Computed values

Calculations on tetragonal Ba3LaIn4 [P4/mmm] with r2SCAN meta-GGA yield a plasma frequency of 2.13 eV, an rms band velocity at the Fermi level of 3.86 ×10⁵ m/s, a product of resistivity and mean free path of 45.4 ×10⁻¹⁶ Ω m², a minimum plasma energy ħω_p of 1.93 eV, a maximum plasma energy ħω_p of 2.22 eV and a resistivity × MFP along the best axis of 40.2 ×10⁻¹⁶ Ω m². With r2SCAN meta-GGA, we obtain for tetragonal Y12Ga7Si [I4/mcm] a mean atomic volume of 25.0 Å³ per atom. Calculations on rhombohedral CsNa2SbCl6 [R3] with r2SCAN+rVV10 yield a mean atomic volume of 28.8 Å³ per atom. Calculations on monoclinic C14H8N6O2 [P21/c] with r2SCAN+rVV10 yield an energy above the convex hull of 385 meV atom⁻¹, a cohesive energy of 5.29 eV/atom and a density of 1.66 g/cm³. With r2SCAN+rVV10 with HSE06 band edges, we obtain for the cubic GaSb(111)A/tetragonal AgYTe2(101) heterojunction a VBM of the film relative to the substrate of 0.558 eV and a CBM of the film relative to the substrate of -0.264 eV. With r2SCAN meta-GGA, we obtain for orthorhombic Ba4Ti3O10 [Fmm2] an average frequency weighted by the Ba partial VDOS of 115 cm⁻¹, an average frequency weighted by the Ti partial VDOS of 303 cm⁻¹ and an average frequency weighted by the O partial VDOS of 378 cm⁻¹. With r2SCAN meta-GGA, we obtain for the (10-11) surface of C14 NbCo2 [P63/mmc] (ending in NbCo over Co and, on the other side, ending in Nb over 2 Co) an averaged surface energy E_surf of 2.75 J/m^2 and an average of the principal surface stresses (mean of both faces, tension positive) of 2.2 N/m. With r2SCAN meta-GGA, we obtain for rhombohedral TaMoC2 [R-3m] a heat of formation of -0.27 eV/atom. Calculations on hexagonal NbMnGaC [P-6m2] with PBEsol+DMFT yield a largest persistent d-electron local moment in the paramagnet of 0.724 Bohr magnetons, a max. instantaneous d moment of 2.051 Bohr magnetons and a mass enhancement factor of 1.784. With r2SCAN meta-GGA, we obtain for the (110) surface of Sr2GeN2 [P42/mbc] (ending in Ge over Sr) a surface energy per unit area of 0.67 J/m^2. With r2SCAN meta-GGA, we obtain for CaMnPdAs2 [I-4m2] an electronic density of states at the Fermi level N(EF) of 0.45 per eV per atom. With r2SCAN meta-GGA, we obtain for triclinic Tb12P3Se10 [P-1] a spectral bandwidth of optical hyperbolicity of 0.00 eV, a CIELAB chroma of 25, a L* value of 40, a CIELAB a* of 17, a CIELAB b* of -18 and a smallest principal plasma frequency ħω_p of 3.14 eV.